First-principles data

Rb$_{2}$CdZn$_{2}$O$_{4}$ in C2/m, no. 12, (110) facet, 13.1 Å film by hybrid DFT (HSE06) → E$_{vac}$ − E$_{VBM}$ 4.7 eV
HgZn$_{2}$SSe$_{2}$ in I-4m2, no. 119, (100) facet, 8.0 Å film by DFT (r2SCAN) → E$_{vac}$ − E$_{VBM}$ 5.6 eV
BaCa$_{2}$P$_{2}$ in P-3m1, no. 164, (10-11) facet, 10.8 Å film by hybrid DFT (HSE06) → E$_{vac}$ − E$_{VBM}$ 3.5 eV
Cs$_{2}$Li$_{2}$SiO$_{4}$ in P-1, no. 2, (001) facet by DFT (r2SCAN) → E$_{vac}$ − E$_{VBM}$ 2.7 eV
α-CsHF2 in I4/mcm, (101) surface, ending in half a plane of Cs over F, from the bulk band edges by DFT (r2SCAN) → E$_{vac}$ − E$_{VBM}$ 7.2 eV
K$_{4}$AgCl$_{5}$ in I4, no. 79, (110) facet, 13.5 Å film by HLE17 → E$_{vac}$ − E$_{VBM}$ 6.4 eV
vacancy-ordered double perovskite Rb2ZrCl6 in Fm-3m, (331) surface, ending in 2 Cl (out of RbCl3) over RbCl (out of RbCl3) and Zr, from the bulk band edges by r2SCAN+rVV10 → E$_{vac}$ − E$_{VBM}$ 7.5 eV
LaMn$_{2}$O$_{5}$ in Pbam, no. 55, (010) facet, outermost layer 2 O, subsurface La, from the bulk band edges by hybrid DFT (HSE06) → E$_{vac}$ − E$_{VBM}$ 7.6 eV